{"compound": "AgO13P4Ta", "space_group": "P2_12_12_1, No. 19", "method": "r2SCAN", "avg. Bader vol. (Ag) [Å^3]": 19.6, "avg. Bader vol. (Ta) [Å^3]": 8.9, "avg. Bader vol. (P) [Å^3]": 2.9, "avg. Bader vol. (O) [Å^3]": 16.6}
{"compound": "CdCl6Ru", "space_group": "C2/m, No. 12", "method": "r2SCAN+rVV10", "avg. Bader vol. (Cd) [Å^3]": 16.8, "avg. Bader vol. (Ru) [Å^3]": 12.4, "avg. Bader vol. (Cl) [Å^3]": 29.8}
{"compound": "Y3Cu2Zn4", "space_group": "C2/m", "method": "r2SCAN", "avg. Bader vol. (Y) [Å^3]": 16.2, "avg. Bader vol. (Cu) [Å^3]": 20.8, "avg. Bader vol. (Zn) [Å^3]": 21.1}
{"compound": "AlIn2SbSe6", "space_group": "C2/c, No. 15", "method": "r2SCAN+rVV10", "avg. Bader vol. (In) [Å^3]": 20.5, "avg. Bader vol. (Al) [Å^3]": 6.8, "avg. Bader vol. (Sb) [Å^3]": 25.3, "avg. Bader vol. (Se) [Å^3]": 37.3}
{"compound": "AcMn2PaO8", "space_group": "I-4", "method": "r2SCAN+U", "avg. Bader vol. (Mn) [Å^3]": 8.6, "avg. Bader vol. (Ac) [Å^3]": 20.5, "avg. Bader vol. (Pa) [Å^3]": 15.1, "avg. Bader vol. (O) [Å^3]": 13.5}
{"compound": "CsBi4F13", "space_group": "I-4", "method": "r2SCAN", "avg. Bader vol. (Cs) [Å^3]": 32.2, "avg. Bader vol. (Bi) [Å^3]": 17.2, "avg. Bader vol. (F) [Å^3]": 14.0}
{"compound": "Al4Ir5Mg", "space_group": "P4/mmm, No. 123", "method": "r2SCAN", "avg. Bader vol. (Mg) [Å^3]": 4.7, "avg. Bader vol. (Ir) [Å^3]": 23.0, "avg. Bader vol. (Al) [Å^3]": 4.1}
{"compound": "Te3Y4", "space_group": "I-43d, No. 220", "method": "r2SCAN+rVV10", "avg. Bader vol. (Y) [Å^3]": 18.5, "avg. Bader vol. (Te) [Å^3]": 37.9}
{"compound": "Cl6Cu2MnNa", "space_group": "C2/c, No. 15", "method": "r2SCAN+U", "avg. Bader vol. (Na) [Å^3]": 8.9, "avg. Bader vol. (Cu) [Å^3]": 13.9, "avg. Bader vol. (Mn) [Å^3]": 11.3, "avg. Bader vol. (Cl) [Å^3]": 29.1}
{"compound": "C15H12BF4N3O", "space_group": "P-1", "method": "r2SCAN+rVV10", "avg. Bader vol. (C) [Å^3]": 9.8, "avg. Bader vol. (H) [Å^3]": 4.9, "avg. Bader vol. (B) [Å^3]": 1.0, "avg. Bader vol. (O) [Å^3]": 17.5, "avg. Bader vol. (N) [Å^3]": 13.1, "avg. Bader vol. (F) [Å^3]": 15.7}
{"compound": "HfNa2S4Sn", "space_group": "P2/m, No. 10", "method": "r2SCAN", "avg. Bader vol. (Na) [Å^3]": 9.5, "avg. Bader vol. (Hf) [Å^3]": 12.8, "avg. Bader vol. (Sn) [Å^3]": 20.8, "avg. Bader vol. (S) [Å^3]": 30.7}
{"compound": "lithium aluminum sulfate", "space_group": "C2/m, No. 12", "method": "r2SCAN", "avg. Bader vol. (Li) [Å^3]": 3.5, "avg. Bader vol. (Al) [Å^3]": 3.2, "avg. Bader vol. (S) [Å^3]": 3.4, "avg. Bader vol. (O) [Å^3]": 14.4}
{"compound": "NiPt8Ga2", "space_group": "C2/m", "method": "r2SCAN", "avg. Bader vol. (Ni) [Å^3]": 10.4, "avg. Bader vol. (Pt) [Å^3]": 16.5, "avg. Bader vol. (Ga) [Å^3]": 9.9}
{"compound": "AgBr5GaLi", "space_group": "C2/c, No. 15", "method": "r2SCAN+rVV10", "avg. Bader vol. (Li) [Å^3]": 4.1, "avg. Bader vol. (Ag) [Å^3]": 23.7, "avg. Bader vol. (Ga) [Å^3]": 12.6, "avg. Bader vol. (Br) [Å^3]": 36.9}
{"compound": "AlCuPt3", "space_group": "Cmcm, No. 63", "method": "r2SCAN", "avg. Bader vol. (Pt) [Å^3]": 18.5, "avg. Bader vol. (Cu) [Å^3]": 10.1, "avg. Bader vol. (Al) [Å^3]": 4.8}
{"compound": "As2BaFeMn", "space_group": "I-4m2, No. 119", "method": "r2SCAN", "avg. Bader vol. (Ba) [Å^3]": 27.0, "avg. Bader vol. (Mn) [Å^3]": 13.4, "avg. Bader vol. (Fe) [Å^3]": 14.1, "avg. Bader vol. (As) [Å^3]": 28.6}